Pt2Pd2CoFe5 [Pmm2] | r2SCAN meta-GGA | unit-cell volume 134.1 Å³ | number of formula units Z 1
Fe3MnSe4 [P-42m] | r2SCAN meta-GGA (remark: doubtful) | unit-cell volume (Z = 1) 179.1 Å³
Ga2AsSb [P3m1] | DFT (PBE) | unit-cell volume 107.4 Å³ | number of formula units Z 1
MoWS6 [Pmma] | DFT (PBEsol) (remark: doubtful: it relaxed to a cell whose proportions differ from the given one's by over 8%) | unit-cell volume 457.7 Å³ | number of formula units Z 2